DFT results

orthorhombic BaHgS2 (space group Pmc2_1)
functional: HSE06 hybrid DFT
cell volume V (Z = 4): 455.4 Å³
volume per atom: 28.46 Å³

tetragonal SrSc2O2 (space group P4/nmm)
functional: r2SCAN meta-GGA
volume of the unit cell: 1220 Å³
number of formula units Z: 12

half-Heusler MgPtSb (space group F-43m)
functional: PET-OMat-S (machine-learned potential)
unit-cell volume (12 atoms): 257.0 Å³

rhombohedral CaMgN2 (space group R-3m)
functional: r2SCAN meta-GGA
volume of the unit cell (hexagonal axes, Z = 6): 327.6 Å³
volume per atom: 13.65 Å³

trigonal KCo26Ni (space group P-3)
functional: r2SCAN meta-GGA
unit cell volume (Z = 2): 711.8 Å³

rhombohedral SrMgSe2 (space group R-3m)
functional: r2SCAN+rVV10
unit cell volume (hexagonal axes): 300.7 Å³
number of atoms in the cell: 12

monoclinic Sr2HoBiO6 (space group P2_1/c)
functional: DFT (PBE)
unit cell volume: 303.4 Å³
number of formula units Z: 2

La2Ni4Zn3Ge3 (space group P6/mmm)
functional: DFT (PBEsol)
unit cell volume (Z = 1): 192.3 Å³

tetragonal Ga2Al4P3Bi3 (space group P-4m2)
functional: PET-MAD-S 1.6+D3(BJ) (machine-learned potential)
conventional cell volume (Z = 1): 304.6 Å³
volume per atom: 25.38 Å³

trigonal Ba2IrZn6 (space group P-3m1)
functional: r2SCAN+SOC
cell volume V: 205.5 Å³
number of atoms in the cell: 9

trigonal PdPtSb2 (space group P-3m1)
functional: DFT-LDA
unit cell volume: 80.18 Å³
number of formula units Z: 1

tetragonal Sc5In2N7 (space group I4/mmm)
functional: PET-OMat-S (machine-learned potential)
volume of the conventional unit cell: 335.6 Å³
number of formula units Z: 2

luberoite (Pt5Se4)
functional: vdW-DF2
unit cell volume: 387.4 Å³
number of formula units Z: 2

orthorhombic TiW3 (space group Immm)
functional: DFT (PBEsol)
cell volume V: 124.6 Å³
number of atoms in the cell: 8
volume per atom: 15.58 Å³

rhombohedral Pb2ZnTe3 (space group R3m)
functional: r2SCAN meta-GGA
unit-cell volume (hexagonal axes): 1207 Å³
number of atoms in the cell: 36
volume per atom: 33.53 Å³

epsilon-Ti2N (space group P42/mnm)
functional: DFT (PBEsol)
unit cell volume (6 atoms): 72.19 Å³

cubic Rb2ScRuO6 (space group Fm-3m)
functional: r2SCAN meta-GGA
cell volume (Z = 4): 526.2 Å³

monoclinic GeSi2N4 (space group P2_1/m)
functional: PET-OMat-S (machine-learned potential)
cell volume (Z = 2): 158.0 Å³

monoclinic CaPd4Si3 (space group P2_1/m)
functional: r2SCAN meta-GGA
conventional cell volume (Z = 2): 265.1 Å³
volume per atom: 16.57 Å³

rhombohedral ordered In0.125Ga0.5Al0.375Sb (space group R3m)
functional: PBE+D4
cell volume (hexagonal axes, 48 atoms): 1428 Å³
volume per atom: 29.75 Å³

rhombohedral Sr8Ir4Co3Pt (space group R3m)
functional: DFT (PBEsol)
unit cell volume (hexagonal axes): 1457 Å³
number of formula units Z: 3
volume per atom: 30.35 Å³

monoclinic Rb2VBr4I2 (space group C2/m)
functional: HSE06 hybrid DFT
remark: doubtful: the cell isn't fully relaxed
conventional cell volume (Z = 2): 649.8 Å³

tetragonal Ba2LaAg3O6 (space group P4/mmm)
functional: SevenNet-0 (machine-learned potential)
unit cell volume: 221.3 Å³
number of atoms in the cell: 12
volume per atom: 18.44 Å³

tetragonal NaTaF6 (space group P4_2/mcm)
functional: mBEEF
unit cell volume: 218.0 Å³
number of formula units Z: 2
volume per atom: 13.63 Å³